DFT results

Calculations on La at the Ba position in Ba$_{4}$MgSi$_{2}$N$_{6}$ (Fddd) (site 16g at 0.12 0.12 0.29) with r2SCAN with HSE06 band edges (remark: further charges may be stable) yield an E(1+/0) - E$_{VBM}$ of 2.53 eV and an E$_{CBM}$ - E(1+/0) of 0.02 eV.